Computed values

## Sr2RhIrO6 in #12
DFT (r2SCAN) results
computed band gap including spin-orbit coupling: 0.00 eV

## YbFe2Ge2 in #139, ISPIN = 1
DFT (LDA) results
mean density of states in a window of roughly ±0.4 eV centred on EF: 3.098 states/eV per atom

## CaV4O9 in #85
r²SCAN+U results
remark: without LO-TO splitting
top zone-centre optical mode: 1024 cm⁻¹

## NbCo2 in #139
r²SCAN+rVV10 results
largest site-resolved magnetic moment: 1.65 μ_B
saturation magnetization: 0.88 T
abs((N_↑ − N_↓)/(N_↑ + N_↓)) at EF: 22 %

## LaPbSOCl in #6
hybrid DFT (HSE06) results
average volume per atom: 26.4 Å^3/atom

## NiCu in Pmma
DFT (r2SCAN) results
second-order elastic constant C44: 63.9 GPa
second-order elastic constant C55: 61.4 GPa
second-order elastic constant C66: 49.8 GPa

## InGaTiF6 in #5
r²SCAN+U results
absolute value of the nuclear quadrupole coupling constant of gallium: 31.1 MHz
highest-frequency Ga NQR line: 15.8 MHz
main component Vzz of the EFG tensor at Ti: 1.91 ×10²¹ V/m²
η of the EFG at Ti: 0.32
absolute value of the nuclear quadrupole coupling constant of titanium: 11.4 MHz
highest-frequency Ti NQR line: 2.42 MHz

## anticotunnite Li2O, -0.75% uniaxial strain parallel to [001]
r²SCAN-L results
mh* (harmonic average over directions): 1.611 m₀

## La2Pd2Pt5Sb in P4/mbm
DFT (r2SCAN) results
formation enthalpy: -0.86 eV atom⁻¹

## Mg3Ca in #225, using the Mg3La cell parameters
DFT (PBEsol) results
remark: doubtful: the k-mesh, or the interpolation on it, may be too coarse
mean density of states in a window of roughly ±0.2 eV centred on EF: 0.595 states/eV per atom
⟨vF⟩: 6.246 10⁵ m/s

## CsAu in #63
DFT (r2SCAN) results
mh* (∥ c): 0.33 m₀
b-axis hole effective mass: 0.41 m₀
hole effective mass along a: 0.42 m₀

## Fe11Si in Cmmm, at 9 GPa
PBEsol+DMFT results
maximum long-time d-shell magnetic moment in the paramagnetic phase: 2.095 μ_B
largest instantaneous d-shell magnetic moment: 2.471 μ_B

## SnTe2S6 in #12
r²SCAN + spin-orbit coupling results
remark: The undoped crystal's own electrons and holes change the coefficient by 10 μV/K or more up to 10¹⁸ per cm³ at 600 K and up to 10¹⁹ at 900 K, and the second set's often at heavier doping and lower temperature too. Those values hang on the gap, and on giving electrons and holes the same relaxation time. r2SCAN usually makes a gap too narrow. HSE06 gives these bands a gap of 1.13 eV
intrinsic S at 600 K: -336 μV K⁻¹
intrinsic S at 900 K: -188 μV K⁻¹

## PbCoBr4 in #63
r²SCAN+U+rVV10 results
average Pb Bader charge: 1.23 e
average Co Bader charge: 1.11 e
average Br Bader charge: -0.58 e

## Zr4PdZn in I422
DFT (r2SCAN) results
average Zr Bader charge: 0.72 e
average Pd Bader charge: -1.68 e
average Zn Bader charge: -1.21 e

## Hf0.9La0.1Ox glass
r²SCAN+rVV10 results
remark: a learned potential made the glass
harmonic vibrational heat capacity per unit mass at 100 K: 0.119 J/(g K)
harmonic vibrational heat capacity per unit mass at 150 K: 0.175 J/(g K)
harmonic vibrational heat capacity per unit mass at 200 K: 0.218 J/(g K)
harmonic vibrational heat capacity per unit mass at 250 K: 0.251 J/(g K)
harmonic vibrational heat capacity per unit mass at room temperature: 0.274 J/(g K)
harmonic vibrational heat capacity per unit mass at 400 K: 0.304 J/(g K)

## TaMoIr6 in #123, Mössbauer hyperfine parameters of 193Ir
DFT (r2SCAN) results
⟨δ⟩ relative to Ir metal: 0.47 mm/s

## Sr5Ga6O14 in #14, interstitial Ga (Ga_i)
DD-RSH-CAM results
transition level (3+/+) above Ev: 4.28 eV
transition level (3+/+) below Ec: 2.35 eV

## Fe(BF4)2 in #12
r²SCAN+U+rVV10 results
rate of change of the band gap with pressure: -14.6 meV/GPa
computed ∂Eg/∂(ln V): 0.22 eV
computed hydrostatic deformation potential of the lowest direct gap (dE/d ln V): 0.10 eV
normalized volume derivative of the magnetic moment, (V/M)(dM/dV): 0.02
inverse volume compressibility: 15.0 GPa

## LaYNi2Si4 in #38
DFT (r2SCAN) results
L*: 75
CIELAB red-green coordinate a*: 1
color parameter b*: 2
colour coordinate C* (CIELAB): 3

## LiAg4F5 in #87
SevenNet-0+D3(BJ) (machine-learned potential) results
formation enthalpy: -1.33 eV atom⁻¹

## Zr0.55Si0.36Ta0.09Ox glass
r²SCAN+rVV10 results
remark: a learned potential made the glass
density: 4.50 g cm⁻³

## ZrO2–crystalline NbPt interface
DFT (r2SCAN) results
remark: a learned potential made the glass
work function of the separated electrode: 4.321 eV
unrelaxed interfacial separation energy per unit area: 3.468 J m-2

## C6H10Cl2CuN14 in #14
r²SCAN+rVV10 results
me* along c: 3.8 m₀
b-axis electron effective mass: 5.3 m₀